r²SCAN gives CsHf2(AsO4)3 in R-3c, no. 167 a volume of the conventional unit cell (hexagonal axes, Z = 6) of 1754 Å³.